Q: What does PBE give for CrCu$_{2}$ intermetallic (Fd$\bar{3}$m)?
A: The total spin moment per formula unit is 0.00 μB.

Q: What does PBE give for the cerium osmium boride CeOs$_{4}$B$_{4}$ (P4$_{2}$/n)?
A: The total magnetic moment per formula unit is 0.00 μB.

Q: What does r2SCAN give for lithium tetrahydridoborate (P4$_{2}$/n)?
A: The magnetic moment per formula unit is 0.00 μB.

Task: estimate the r2SCAN+U result for the potassium iron neptunium oxide K$_{2}$FeNpO$_{6}$ (Fm$\bar{3}$m).
Answer: net magnetic moment 0.00 μB/formula unit

Task: estimate the rev-vdW-DF2 result for 3R-molybdenum(IV) selenide.
Answer: magnetic moment 0.00 μB/formula unit

Task: estimate the PBE result for Ca3Ni2Zn2Si4 (P-3m1).
Answer: net magnetic moment 0.00 μB/formula unit

Task: estimate the vdW-DF-cx result for the hafnium titanium niobium sulfide HfTiNb$_{4}$S$_{18}$ (Pm).
Answer: magnetic moment per formula unit 0.00 μB

Task: estimate the PBEsol result for the manganese telluride MnTe$_{5}$ (P2/m).
Answer: net moment per formula unit 0.00 μB

Q: What does rVV10 give for CuC$_{2}$N$_{2}$S$_{2}$ (P$\bar{1}$) (remark: not the ground state)?
A: The total spin moment is 0.99 μB/formula unit.

Task: estimate the PBEsol result for Pt4Sn (P4/m).
Answer: total magnetic moment per formula unit 0.00 μB

Q: What does HSE06 give for Cu$_{3}$AsS$_{4}$ (Pmn2$_{1}$)?
A: The net magnetic moment is 0.00 μB/formula unit.

Task: estimate the r2SCAN+U result for Cs2Ga2U3O13 (R-3m).
Answer: net magnetic moment 0.00 μB/formula unit

Task: estimate the r2SCAN result for TiNi$_{2}$Rh intermetallic (P4/mmm).
Answer: total spin moment 0.73 μB/formula unit

Task: estimate the r2SCAN result for WBe$_{3}$ intermetallic (P$\bar{3}$m1).
Answer: total magnetic moment 0.00 μB/formula unit

Task: estimate the r2SCAN+rVV10 result for BeInAlTe4 (I-4).
Answer: net magnetic moment 0.00 μB/formula unit

Q: What does r2SCAN give for La$_{47}$HfAl$_{16}$ intermetallic (I4/mmm)?
A: The total magnetic moment is 0.00 μB/formula unit.

Q: What does vdW-DF-cx give for TlBr (Cmcm)?
A: The net magnetic moment is 0.00 μB/formula unit.

Task: estimate the r2SCAN result for TiVW$_{2}$ intermetallic (Fm$\bar{3}$m).
Answer: magnetic moment 0.00 μB/formula unit

Q: What does r2SCAN give for MnRh$_{6}$Zn intermetallic (P4/mmm)?
A: The magnetic moment is 0.00 μB/formula unit.

Q: What does r2SCAN+rVV10 give for inverse perovskite Ba$_{3}$SiO?
A: The net moment per formula unit is 0.00 μB.

Q: What does r2SCAN give for MgCoCrS4 (Imma)?
A: The magnetic moment is 0.00 μB/formula unit.

Q: What does r2SCAN give for Li$_{6}$NBr$_{3}$ (I4/m)?
A: The net magnetic moment is 0.00 μB per formula unit.

Task: estimate the PBE result for the barium copper tungsten oxide Ba$_{2}$CuWO$_{6}$ (I4/mmm) (remark: other calculations of this phase find no net moment).
Answer: magnetic moment 1.00 μB per formula unit

Task: estimate the WC result for HfCo$_{2}$Sn intermetallic (Pm$\bar{3}$m) (remark: doubtful; another spin order may be lower).
Answer: net moment 1.29 μB/formula unit